First-principles data

RbGaGeBr$_5$Cl (space group P1) / DFT (PBEsol) / unit cell volume 305.0 Å³ / number of formula units Z 1 / volume per atom 33.89 Å³